Crystal	Space group	Theory	Result
cubic radium actinium tantalum oxide Ra$_{2}$AcTaO$_{6}$	Fm$\bar{3}$m	r²SCANh	unit cell volume (40 atoms) 697.6 Å³
rhombohedral SrB$_{2}$PtO$_{6}$	R$\bar{3}$	DFT-r2SCAN	cell volume (hexagonal axes) 345.8 Å³; number of atoms in the cell 30; volume per atom 11.53 Å³